DFT-r2SCAN predicts that PtAu2Sn4 in C2/m has a volume per atom of 23.1 Å^3/atom.
DFT-r2SCAN predicts that Rh3Se4 in P-1 has a theoretical VBM–CBM gap of 0.00 eV.
DFT-r2SCAN gives NiPd₃S₄ in P4₂/m, tetragonal a theoretical VBM–CBM gap of 0.26 eV.
DFT-r2SCAN gives O as an interstitial at the interface of PtSi(110) on Si(111) (1.3×10¹⁴ per cm²) (remark: another sort of site lies lower; a lone dopant may differ; an idealized interface; this method failed its lab check) an interstitial site energy in the bulk-like region of Si, referenced to the main interfacial site of 1.06 eV, an energy of an interstitial at the interface relative to the main interface site of 0.00 eV, an E(Pt site, bulk PtSi) − E(main interface site) of 1.30 eV and an energy of an interstitial in bulk PtSi relative to the main interface site of 2.97 eV.
DFT-r2SCAN predicts that Al₄Ca₂CuZn₃ in P4̄m2, tetragonal has a width of the energy range where the principal components of Re ε differ in sign of 0.00 eV and an absorptive part ε2 of the interband dielectric function averaged from 800 to 2500 nm of 22.
strained cells' stresses (r2SCAN) predicts that CuHf₂IrSn₂ in I4̄2d, tetragonal (temperature: 600, bands: hse06, carriers: electrons, doping: 19) has a P-wave modulus (AMSET input) of 235 GPa.
When CSi (cubic, F-43m) is measured, the smallest direct gap is 6.0 eV (300 K). DD-RSH-CAM predicts that 33R-CSi (remark: doubtful: the result may have an error that comes from the set-up or the analysis) has a theoretical lowest direct band-gap energy E_dir of 5.448 eV.
DFT-HSE06 predicts that Li₄S₈Sc₃U in R3̄m, rhombohedral has a theoretical VBM–CBM gap of 0.08 eV.
r2SCAN+U gives MnCO3 in P2/c an energy separation to the next valence band of the same spin of 0.00 eV.
r2SCAN+rVV10 predicts that BaS₃Te in Pnma, orthorhombic has a thermal pressure coefficient along the a axis at 300 K of 1.9 MPa/K, a thermal pressure coefficient along the b axis at 300 K of 1.9 MPa/K and a temperature derivative of thermal pressure in the c direction at 300 K of 1.8 MPa/K.
DFT-r2SCAN gives the (105) face of BiLa₃O₂ in I4/mmm, tetragonal a surface energy γ of 0.71 J/m2.
DFT-r2SCAN predicts that H₆Na₄Os in R3̄c, rhombohedral (300 K) has a lattice thermal conductivity along the a axis within a single 100 nm grain of 2.1 W/(m·K), a lattice thermal conductivity κL of an individual 100 nm crystallite along the b axis of 2.1 W/(m·K) and a lattice thermal conductivity along the c axis within a single 100 nm grain of 2.9 W/(m·K).